Calculations on PbFe2SrBa2O9 [#164] with r2SCAN yield a mass per unit volume of 7.004 g/cm3, a mean nearest-neighbour distance of 2.120 Å, a length of lattice vector a of 5.679 Å, a c lattice constant of 7.005 Å, an average distance from Ba to its 12 nearest neighbors of 2.869 Å and an average distance from Sr to its 12 nearest neighbors of 2.806 Å. With r²SCAN+D4, we obtain for ordered SbTe0.5Se2.5 [#63] a mass per unit volume of 4.94 g/cm3, a formation energy with respect to competing phases of 120 meV/atom and an electronic density of states at the Fermi level N(EF) of 0.12 per eV per atom. With r²SCAN+rVV10, we obtain for Nb4Li2O11 [#12] a mass per unit volume of 4.19 g/cm3. Calculations on amorphous Co38Fe38B24 with r2SCAN (remark: a learned potential made the glass) yield a dens. of 7.74 g/cm3.